Calculated properties

According to strained cells' stresses (r²SCAN+rVV10), Si₂Te₃ in No. 15 has a longitudinal modulus, as AMSET was given it of 23 GPa.
At the strained cells' stresses (r²SCAN+rVV10) level, Bi2Se2S in R-3m shows a longitudinal modulus, as AMSET was given it of 62 GPa.
At the strained cells' stresses (r²SCAN+rVV10) level, Bi₄Te₅S in No. 166 (temperature: 300, bands: hse06, carriers: electrons, doping: 19) shows a longitudinal modulus, as AMSET was given it of 55 GPa.
At the strained cells' stresses (r²SCAN+rVV10) level, AlZnPSe in No. 160 shows a longitudinal modulus, as AMSET was given it of 134 GPa.
At the strained cells' stresses (r²SCAN+rVV10) level, Sn₃Co₄YSb₉ in No. 146 (temperature: 300, bands: hse06, carriers: electrons, doping: 19) shows a longitudinal modulus, as AMSET was given it of 164 GPa.